DFT results

CoSrTeO5 (C2/c) was studied in r²SCAN+U (remark: elastically unstable), where its single-crystal elastic constant C44 equals -12.5 GPa, its single-crystal elastic constant C55 equals 64.1 GPa, its single-crystal elastic constant C66 equals 13.8 GPa, its single-crystal elastic constant C15 equals 60.2 GPa, its single-crystal elastic constant C25 equals 24.6 GPa and its single-crystal elastic constant C35 equals -1.7 GPa.